First-principles data

## Bi2Te2Se [R-3m]
LDA results
conventional cell volume (hexagonal axes, Z = 3): 461.4 Å³

## MnFeNi [Fmm2]
MACE-MPA-0 (machine-learned potential) results
conventional cell volume (Z = 4): 136.9 Å³

## trigonal YOF
PBE results
cell volume (hexagonal axes): 242.7 Å³
number of atoms in the cell: 18

## SnBr2 [Pnma]
r2SCAN+rVV10 results
volume of the unit cell (12 atoms): 394.8 Å³

## SnPtTe4 [Imma]
PBEsol results
volume of the conventional unit cell (24 atoms): 727.6 Å³

## Sc4HfNi5 [P4/mmm]
r2SCAN results
conventional cell volume (10 atoms): 157.0 Å³

## Ga2Al2NAs3 [Cm]
PBEsol results
unit cell volume (Z = 2): 304.1 Å³

## ordered GaP0.2Sb0.8 [R3m]
r2SCAN+SOC results
unit cell volume (hexagonal axes, 30 atoms): 812.4 Å³
volume per atom: 27.08 Å³

## Sn [Ia-3]
PBE results
unit cell volume (16 atoms): 540.3 Å³
volume per atom: 33.77 Å³

## AgHg2AlS4 [I-4]
r2SCAN results
conventional cell volume: 376.3 Å³
number of atoms in the cell: 16
volume per atom: 23.52 Å³

## TaMoCo6 [P4/mmm]
PBE results
unit-cell volume (8 atoms): 94.52 Å³

## LaSb [P4/mmm]
PBEsol results
unit cell volume: 59.42 Å³
number of formula units Z: 1

## ordered Cs0.5K1.5AuBi [Pm]
r2SCAN results
volume of the unit cell: 303.5 Å³
number of atoms in the cell: 8

## MgGa2GeO6 [C2/c]
PBEsol results
cell volume: 472.6 Å³
number of formula units Z: 4
volume per atom: 11.81 Å³

## ordered Sc2GeTe0.25Se0.75 [R-3m]
r2SCAN+SOC results
conventional cell volume (hexagonal axes, 48 atoms): 1035 Å³

## protoenstatite (MgSiO3)
LDA results
unit-cell volume: 419.2 Å³
number of formula units Z: 8

## Mn4(SeO3)3(TeO3) [Pm]
r2SCAN+U results
cell volume V: 252.8 Å³
number of formula units Z: 1

## alpha-MnSe [Fm-3m]
r2SCAN+U results
cell volume: 163.9 Å³
number of formula units Z: 4
volume per atom: 20.49 Å³

## NaSr2CmTi4O12 [P-42m]
r2SCAN results
conventional cell volume (20 atoms): 232.4 Å³
volume per atom: 11.62 Å³

## HfSiGe [F222]
SevenNet-0 (machine-learned potential) results
volume of the unit cell (24 atoms): 405.5 Å³

## YLuN2 [P4/mmm]
WC results
unit cell volume: 55.08 Å³
number of formula units Z: 1

## Cu2In3Sn2 [C2/m]
r2SCAN results
conventional cell volume (Z = 2): 303.2 Å³

## ordered CdS0.25Se0.25Te0.5 [P3m1]
PET-OMAD-S (machine-learned potential) results
volume of the unit cell: 482.7 Å³
number of atoms in the cell: 16

## SrPb3S4 [R-3m]
LAK results
volume of the conventional unit cell (hexagonal axes): 680.5 Å³
number of formula units Z: 3
volume per atom: 28.36 Å³

## NiSiSe [Pca21]
PBEsol results
cell volume V: 179.4 Å³
number of formula units Z: 4

## cubic (NH4)2TeBr6
HSE06+D3 results
volume of the conventional unit cell (Z = 4): 1183 Å³

## Sb [P63/mmc]
LDA results
unit cell volume (2 atoms): 58.05 Å³

## Zn4Te3S [Pmn21]
r2SCAN+rVV10 results
volume of the unit cell: 410.9 Å³
number of formula units Z: 2

## Tl3NbS4 [I-43m]
r2SCAN+rVV10 results
unit-cell volume (Z = 2): 445.4 Å³

## hcp Ag [P63/mmc]
CHGNet 0.3.0 (machine-learned potential) results
volume of the unit cell (2 atoms): 35.98 Å³

## Os2BSb [P21]
SevenNet-l3i5 (machine-learned potential) results
remark: doubtful: it relaxed to a cell whose proportions differ from the given one's by over 8%
unit-cell volume (8 atoms): 127.2 Å³
volume per atom: 15.90 Å³

## CuFeO(PO4) [Pnma]
r2SCAN results
cell volume V (Z = 4): 346.9 Å³